Calculated properties

Formula & Symmetry & Case & Method & Remark & Result \\
\hline
PbCaCl$_{4}$ & P4/mmm, tetragonal & - & SevenNet-0 (machine-learned potential) & - & single-crystal elastic constant C44 4.04 GPa; ν$_{VRH}$ 0.373; aggregate compressional wave velocity V$_{P}$ 3.535 km s⁻¹; polycrystalline transverse sound velocity 1.591 km s⁻¹; elastic Debye temperature θ$_{D}$ 176.9 K \\
SnY$_{2}$Se$_{4}$ & C2/m, monoclinic & - & r²SCAN + spin-orbit coupling & The undoped crystal's own electrons and holes change the coefficient by 10 μV/K or more up to 10¹⁸ per cm³ at 900 K, and the second set's often at heavier doping and lower temperature too. Those values hang on the gap, and on giving electrons and holes the same relaxation time. r2SCAN usually makes a gap too narrow. HSE06 gives these bands a gap of 1.20 eV & 600 K thermoelectric power (TEP) without doping -134 uV/K; 900 K thermoelectric power (TEP) without doping -108 uV/K \\
RhFeO$_{4}$ & Cmmm, orthorhombic & - & DFT-r2SCAN & - & crystal density 6.22 g/cc; cohesive energy 4.71 eV/atom \\
Ca3LaAu4 & Im-3m & - & r²SCAN-L & - & density of electronic states g(E) within roughly 0.4 eV on either side of the Fermi level 0.684 states/eV per atom \\
NiVAs & Pnma, orthorhombic & - & r²SCAN+rVV10 & - & crystal density 7.81 g/cc; energy relative to competing phases -31 meV atom⁻¹; cohesive energy 4.82 eV/atom; Fermi-level density of states 0.42 per eV per atom \\
SnKFI$_{2}$ & P2$_{1}$/m, monoclinic & +3% (001) biaxial strain, out-of-plane dimension fixed & HSE06+D3(BJ) & - & minimum optical phonon frequency ω$_{min}$ at the Γ point (imaginary modes negative) 35.19 cm-1 \\
Rh$_{5}$Ru$_{5}$Cr$_{2}$ & Pmmm, orthorhombic & - & DFT-r2SCAN & - & cell length a 3.766 Å; b lattice parameter 3.802 Å; lattice parameter c 11.15 Å; crystal density 11.69 g/cc; average nearest-neighbor distance ⟨d$_{NN}$⟩ 2.609 Å \\
praseodymium(III) phosphate & P2$_{1}$/c, monoclinic & T = 600 K & DFT-r2SCAN & - & force from third-order IFCs as % of that from second-order IFCs at classical thermal displacements 18; four-phonon scattering as a percentage of all scattering of heat-carrying phonons 14; percentage of κ$_{lat}$ carried by phonon coherences 22 \\